Computed values

Task: estimate the r2SCAN result for monoclinic NbV₆Mo₂ (C2/m).
Answer: site moments (Mo) -0.07 μB